## InSb3SeSTe4 [Pm]
rev-vdW-DF2 results
E_mix (ref. InSb3S2Te4 and InSb3Se2Te4, both Pm): 1.662 meV per atom